Computed values

MnNi2Bi (Pmna) by r2SCAN+rVV10 -> density 8.91 g/cm³, energy above competing phases 59 meV/atom, cohesive energy 4.07 eV/atom, states at Fermi level 0.39 per eV per atom
HfPt4Zn3 (Pmma, no. 51) by r²SCAN -> density 15.78 g/cm³, energy above competing phases 14 meV/atom, cohesive energy 4.99 eV/atom, states at Fermi level 0.22 per eV per atom
CaFeIn (P-62m, no. 189) by r²SCAN -> density 5.08 g/cm³, energy above competing phases 474 meV/atom, cohesive energy 2.97 eV/atom, states at Fermi level 0.59 per eV per atom
BeZnPb2As4 (P1, no. 1) by r²SCAN -> density 6.542 g/cm³, mean distance to the nearest neighbour 2.406 Å, lattice constant a 7.149 Å, lattice constant b 7.160 Å, lattice constant c 8.284 Å
CrMnFe6 (R-3m, no. 166) by r²SCAN -> density 7.58 g/cm³
NiPtGe2 (P2_1/m, no. 11) by r²SCAN -> density 11.12 g/cm³, energy above competing phases -11 meV/atom, cohesive energy 4.90 eV/atom, states at Fermi level 0.38 per eV per atom
CuBe2GaSe4 (I-42m, no. 121) by r2SCAN+rVV10 -> density 5.05 g/cm³, energy above competing phases 25 meV/atom, cohesive energy 3.94 eV/atom
amorphous In0.57Ga0.33Al0.1O1.5 by r2SCAN+rVV10 (remark: a learned potential made the glass) -> density 6.05 g/cm³
MgRh2In (Fm-3m, no. 225) by r²SCAN -> density 9.195 g/cm³, mean distance to the nearest neighbour 2.725 Å, lattice constant a 6.293 Å, mean distance from the Mg site to its 8 nearest neighbours 2.725 Å
amorphous Zn58Ga42 oxide by r2SCAN+rVV10 (remark: a learned potential made the glass) -> density 5.330 g/cm³, Young's modulus 91.928 GPa, mean coordination of the cations 4.315, mean bond length 1.943 Å, formation energy -1.758 eV/atom
LiHgPb2 (Pmma, no. 51) by r²SCAN -> density 10.38 g/cm³, energy above competing phases 17 meV/atom, cohesive energy 2.09 eV/atom, states at Fermi level 0.37 per eV per atom